First-principles data

DFT-r2SCAN gives CaMg4Zn2 (R-3m) a small-sphere absorption in water over the 400–700 nm range of 15 μm²/μm³ and a small-sphere absorption in water over the 700–1350 nm range of 3.5 μm²/μm³.